Computed values

1. Sr2Mo2CP2 (C2/m), +1% biaxial strain in the (100) plane: MACE-MPA-0 (machine-learned potential) total energy per atom referenced to zero strain 1.447 meV per atom, mean in-plane normal stress in the tension-positive convention 1.130 GPa
2. In2AlGaP3As (Cm), +0.5% biaxial strain in the (010) plane: GFN1-xTB (tight binding) total energy per atom referenced to zero strain 0.422 meV per atom, mean in-plane normal stress in the tension-positive convention 0.586 GPa
3. stannite SnCdCu2Se4, +4.5% shear, axes [100] and [001]: AM05 total energy per atom referenced to zero strain 4.468 meV per atom, shearing stress 1.285 GPa
4. Zn2Cd2S3Te (No. 160), (0001)-plane biaxial strain: -1%: SG4 total energy per atom referenced to zero strain 1.697 meV per atom, mean in-plane normal stress in the tension-positive convention -0.989 GPa
5. greenockite (CdS), -2% strain applied along the [0001] axis: r²SCAN+D3(BJ)-ATM total energy per atom referenced to zero strain 1.920 meV per atom, applied uniaxial stress (σ > 0 for tension) -1.195 GPa
6. In3AlP3Sb (No. 6), +1.2% strain applied along the [100] axis: r2SCAN meta-GGA total energy per atom referenced to zero strain 0.724 meV per atom, applied uniaxial stress (σ > 0 for tension) 0.742 GPa
7. Sc3S2 (R-3m), -1.5% biaxial strain in the (10-10) plane: PET-OMAD-S (machine-learned potential) total energy per atom referenced to zero strain 3.931 meV per atom, mean in-plane normal stress in the tension-positive convention -2.274 GPa
8. Cd2MgSe3 (No. 36), (001)-plane biaxial strain: -1%: r2SCAN meta-GGA total energy per atom referenced to zero strain 1.456 meV per atom, mean in-plane normal stress in the tension-positive convention -0.843 GPa